revPBE gives tetragonal tungsten silicide a cell volume (Z = 2) of 82.74 Å³.